Calculated properties

We ran r²SCAN on the Zn-Sn compound Zn<sub>2</sub>Sn (space group Imm2) and found that its computed band gap with spin-orbit coupling is 0.00 eV. When AgPdSbTe<sub>3</sub> (space group Pnma) is calculated with HSE, the computed band gap with spin-orbit coupling is 0.00 eV. We ran HSE on Cs4YAc3O8 (space group R-3m) and found that its computed band gap with spin-orbit coupling is 3.25 eV. We ran r²SCAN on the Ca-Au-In compound Ca<sub>6</sub>AuIn<sub>2</sub> (space group P4<sub>2</sub>/mnm) and found that its computed band gap with spin-orbit coupling is 0.00 eV. When CsKHg<sub>2</sub>SbAs (space group P3m1) is calculated with r2SCAN+rVV10, the computed band gap with spin-orbit coupling is 0.00 eV. When La<sub>4</sub>Si<sub>4</sub>I<sub>3</sub> (space group C2/m) is calculated with HSE, the computed band gap with spin-orbit coupling is 0.00 eV. When a configurationally random alloy of Cu<sub>2</sub>ZnSn<sub>0.75</sub>Ge<sub>0.25</sub>S<sub>4</sub> (space group Pmn2<sub>1</sub>) is calculated with HSE, the computed band gap with spin-orbit coupling is 1.34 eV and the computed gap bowing is 0.11 eV. We ran HSE on Sc3Hf3TaN8 (space group R-3m) and found that its computed band gap with spin-orbit coupling is 0.00 eV. We ran HSE on BiSc12Al11N24 (space group Pm) and found that its computed band gap with spin-orbit coupling is 2.21 eV, its density is 3.83 g/cm³ and its energy above competing phases is 261 meV/atom. When Pd2AuIn (space group P4/mmm) is calculated with r²SCAN, the computed band gap with spin-orbit coupling is 0.00 eV. We ran HSE on BaMo3Te3 (space group P63/m) and found that its computed band gap with spin-orbit coupling is 0.00 eV. We ran r²SCAN on barium lanthanum hafnium oxide (Ba<sub>3</sub>LaHf<sub>2</sub>O<sub>9</sub>) (space group P-3m1) and found that its computed band gap with spin-orbit coupling is 0.00 eV. We ran r2SCAN+rVV10 on thallium manganese selenide (Tl<sub>3</sub>MnSe<sub>4</sub>) (space group I-43m) and found that its computed band gap with spin-orbit coupling is 0.00 eV. When a configurationally random alloy of Sr(Bi<sub>0.25</sub>Sb<sub>0.75</sub>)<sub>2</sub>O<sub>6</sub> (space group P-31m) is calculated with HSE, the computed band gap with spin-orbit coupling is 3.68 eV, the computed least direct gap is 3.87 eV and the computed gap bowing is 3.43 eV. When rhodium platinum tin boride (Rh<sub>4</sub>Pt<sub>2</sub>Sn<sub>2</sub>B) (space group I4/mmm) is calculated with r²SCAN, the computed band gap with spin-orbit coupling is 0.00 eV. When MgGaSb (space group Pnma) is calculated with HSE, the computed band gap with spin-orbit coupling is 0.00 eV.